Crystal	Space group	Functional	Remark	Result	observed
GaNb<sub>2</sub>Ni<sub>3</sub>	Fmmm, #69	DFT (r2SCAN)	-	volume-normalised absorption cross-section of a small spherical particle in water over 400–700 nm 9.8 μm²/μm³; volume-normalised absorption cross-section of a small spherical particle in water over 700–1350 nm 3.6 μm²/μm³	-
AgK<sub>4</sub>Li<sub>3</sub>S<sub>8</sub>Ti<sub>2</sub>	P1, #1	DFT (r2SCAN)	doubtful	electron effective mass 8.89 m₀	-
Bi<sub>2</sub>S<sub>5</sub>Sn<sub>2</sub>	Cm, #8	N12	-	V/N 26.8 Å^3/atom	-
SrO2	C2/c	DFT (r2SCAN)	-	formation energy relative to the convex hull 0.0 meV atom⁻¹; cohesive energy E<sub>c</sub> 4.59 eV/atom; theoretical density 4.53 g/cc	SrO2 (I4/mmm): density 4.78 g/cm³
Au<sub>2</sub>Mg<sub>7</sub>Pt<sub>2</sub>	Imm2, #44	DFT (r2SCAN)	-	ε<sub>2</sub>^inter(3 eV) 7.0; ε<sub>2</sub>^inter(5 eV) 3.5	-
MoTe<sub>2</sub> (0001) (P6<sub>3</sub>/mmc)/CrCl<sub>3</sub> (0001) (R-3) heterojunction	-	r2SCAN+rVV10 with HSE06 band edges	-	VBO (MoTe<sub>2</sub> relative to CrCl<sub>3</sub>) 3.09 eV; CBO (MoTe<sub>2</sub> relative to CrCl<sub>3</sub>) 0.390 eV	-
NdNiO<sub>2</sub>	P4/mmm, #123	r2SCAN+U	-	modulus of elasticity in shear 83.0 GPa; Young's modulus 213 GPa; Poisson ratio (ν) 0.28; theoretical density 7.70 g/cc; modulus of hydrostatic compression 161 GPa; universal anisotropy factor A<sub>U</sub> 0.72	-
Ag<sub>2</sub>Ga<sub>3</sub>Zn<sub>3</sub>	R32, #155	DFT (r2SCAN)	-	V/N 16.1 Å^3/atom	-
Ba<sub>2</sub>O<sub>6</sub>RhRu	C2/m, #12	DFT (r2SCAN)	-	spin-wave bandwidth 44 meV	-
Ba<sub>3</sub>InIr<sub>3</sub>	Cmcm, #63	DFT (r2SCAN)	-	average interband dielectric loss factor ε″ over the 800–2500 nm band 24	-
Ni<sub>5</sub>Sc	F-43m, #216	r2SCAN-L	-	density of electronic states g(E) within roughly 0.2 eV on either side of the Fermi level 1.435 states/eV per atom	-
InLa<sub>2</sub>Ni<sub>2</sub>	Cmmm, #65	DFT (r2SCAN)	-	plasma frequency 3.75 eV; RMS Fermi velocity 4.42 ×10⁵ m/s; product of electrical resistivity ρ and carrier mean free path λ 16.2 ×10⁻¹⁶ Ω m²; smallest principal plasma frequency 2.55 eV; largest principal plasma frequency 4.60 eV; product of bulk resistivity and mean free path (ρ<sub>0λ</sub>) along the optimal axis 11.4 ×10⁻¹⁶ Ω m²	-